{"formula": "La2RhN3", "sg": "Immm", "xc": "r2SCAN meta-GGA", "mean imaginary part of the interband dielectric function from 800 to 2500 nm": 5.1}